Crystal & Symmetry & Theory & Remark & Result \\
\hline
C5H14N2O7Se2V & P21 & HSE & - & largest sphere-integrated V moment magnitude 0.69 Bohr magnetons \\
Mn(VO)2(PO4)2 & P21/c & HSE & - & largest sphere-integrated Mn moment magnitude 4.18 Bohr magnetons; largest sphere-integrated V moment magnitude 0.78 Bohr magnetons \\
Tl3Ce3InS8 & R-3m & HSE & - & largest sphere-integrated Ce moment magnitude 0.98 Bohr magnetons \\
manganese indium chloride MnInCl3 & C2/m & HSE & - & largest sphere-integrated Mn moment magnitude 4.46 Bohr magnetons \\
Na2Cd2OsO6 & C2/m & HSE & - & largest sphere-integrated Os moment magnitude 0.93 Bohr magnetons \\
Cs2RhBr2Cl4 & I4/mmm & HSE & - & largest sphere-integrated Rh moment magnitude 0.66 Bohr magnetons \\
Cs3Pa2O5F2 & I4/mmm & HSE & - & largest sphere-integrated Pa moment magnitude 0.77 Bohr magnetons \\
rubidium nickel manganese bromide Rb2NiMnBr6 & Fm-3m & HSE & - & largest sphere-integrated Mn moment magnitude 4.48 Bohr magnetons; largest sphere-integrated Ni moment magnitude 1.61 Bohr magnetons \\
yttrium copper magnesium oxide Y8Cu7MgO20 & P1 & HSE & - & largest sphere-integrated Cu moment magnitude 0.71 Bohr magnetons; largest sphere-integrated O moment magnitude 0.17 Bohr magnetons \\
barium manganese chromium oxide Ba2MnCrO6 & C2/m & HSE & - & largest sphere-integrated Mn moment magnitude 2.56 Bohr magnetons; largest sphere-integrated Cr moment magnitude 1.58 Bohr magnetons \\
cobalt oxide CoO2 & Pnma & HSE & - & largest sphere-integrated Co moment magnitude 0.86 Bohr magnetons; largest sphere-integrated O moment magnitude 0.13 Bohr magnetons \\
promethium rhenium oxide Pm5Re2O12 & C2/m & HSE & 4f moments left out & largest sphere-integrated Re moment magnitude 0.81 Bohr magnetons; largest sphere-integrated O moment magnitude 0.11 Bohr magnetons \\
barium titanium vanadium sulfide Ba2TiVS6 & P-3m1 & HSE & - & largest sphere-integrated V moment magnitude 0.82 Bohr magnetons \\
cesium potassium cobalt chloride CsKCo2Cl8 & P-1 & HSE & - & largest sphere-integrated Co moment magnitude 2.93 Bohr magnetons; largest sphere-integrated Cl moment magnitude 0.17 Bohr magnetons \\
potassium titanium fluoride KTi2F7 & P2/m & HSE & - & largest sphere-integrated Ti moment magnitude 0.74 Bohr magnetons \\
NiCr5O9 & P-3 & HSE & - & largest sphere-integrated Cr moment magnitude 2.45 Bohr magnetons; largest sphere-integrated Ni moment magnitude 1.68 Bohr magnetons \\
lithium nickel protactinium oxide LiNiPaO4 & Imma & HSE & - & largest sphere-integrated Ni moment magnitude 1.69 Bohr magnetons \\
CsSrCrO4 & P21/m & HSE & - & largest sphere-integrated Cr moment magnitude 0.77 Bohr magnetons \\
barium bismuth copper oxide Ba2BiCu4O8 & Cmmm & HSE & - & largest sphere-integrated Cu moment magnitude 0.70 Bohr magnetons \\
potassium sodium cerium bromide KNaCe2Br8 & P2/m & HSE & - & largest sphere-integrated Ce moment magnitude 0.99 Bohr magnetons \\
CaTiTa(PO4)3 & R3c & HSE & - & largest sphere-integrated Ti moment magnitude 0.70 Bohr magnetons; largest sphere-integrated Ta moment magnitude 0.40 Bohr magnetons \\
nickel palladium oxide NiPd3O6 & Cmmm & HSE & - & largest sphere-integrated Ni moment magnitude 1.74 Bohr magnetons \\
potassium zinc neptunium oxide K3ZnNp2O9 & P-3m1 & HSE & - & largest sphere-integrated Np moment magnitude 0.99 Bohr magnetons \\
CuNiGe2O6 & C2/c & HSE & - & largest sphere-integrated Ni moment magnitude 1.72 Bohr magnetons; largest sphere-integrated Cu moment magnitude 0.77 Bohr magnetons \\
CuC10N2H8Cl4 & P-1 & HSE & - & largest sphere-integrated Cu moment magnitude 0.69 Bohr magnetons \\
NiB2O4 & C2/c & HSE & - & largest sphere-integrated Ni moment magnitude 1.73 Bohr magnetons \\
iron oxide Fe10O11 & P-1 & HSE & - & largest sphere-integrated Fe moment magnitude 3.97 Bohr magnetons; largest sphere-integrated O moment magnitude 0.15 Bohr magnetons \\
actinium copper rhodium oxide Ac3Cu2RhO9 & C2/m & HSE & - & largest sphere-integrated Cu moment magnitude 0.87 Bohr magnetons; largest sphere-integrated Rh moment magnitude 0.62 Bohr magnetons; largest sphere-integrated O moment magnitude 0.31 Bohr magnetons \\
Mn8O13F3 & P1 & HSE & - & largest sphere-integrated Mn moment magnitude 3.35 Bohr magnetons; largest sphere-integrated O moment magnitude 0.11 Bohr magnetons \\
YCo2CmO6 & Pmc21 & HSE & - & largest absolute local magnetic moment on Cm (within atomic spheres) 6.38 Bohr magnetons \\
radium iron tantalum oxide Ra2FeTaO6 & Fm-3m & HSE & - & largest sphere-integrated Fe moment magnitude 4.11 Bohr magnetons \\
titanium tantalum sulfide TiTa4S10 & R3m & HSE & - & largest sphere-integrated Ta moment magnitude 0.36 Bohr magnetons \\